First-principles data

HSE06 hybrid DFT run on monoclinic Li7Mn5O12 (P2/m) (remark: another spin order may be lower) finished: M_tot = 12.0 μB per formula unit